crystal & space group & method & remark & result \\
\hline
CuAsO4 & #15 & r²SCAN & - & total magnetic moment per formula unit 0.00 μB \\
Lu2Pt3Sn3 & #193 & r²SCAN & - & total magnetic moment 0.00 μB/formula unit \\
alpha-Fe2O3 & #167 & r²SCAN+U & - & total magnetic moment 0.00 μB/formula unit \\
Zn2SiS4 & #121 & r²SCAN+rVV10 & - & total magnetic moment per formula unit 0.00 μB \\
Mg3Al3C3N & #156 & r²SCAN & - & magnetic moment 0.00 μB/formula unit \\
MnFe2PtB2 & #35 & r²SCAN & another spin order may be lower & magnetic moment 8.01 μB/formula unit \\
MgFeF4 & Cmmm & HSEsol & other calculations of this phase find no net moment & total magnetic moment per formula unit 4.00 μB \\
InGaO & Pmma & r²SCAN & - & total magnetic moment 0.00 μB per formula unit \\
Ba4NiAsO8 & #65 & HSE06 & another spin order may be lower & total magnetic moment per formula unit 1.00 μB \\
SrNb2V2O11 & #8 & r²SCAN & - & net magnetic moment 0.00 μB/formula unit \\
La12Co5Ru & C2/m & r²SCAN+rVV10 & - & net moment per formula unit 0.00 μB \\
CaPd5C3 & #1 & r²SCAN & the magnetic order is undecided & net moment 0.17 μB/formula unit \\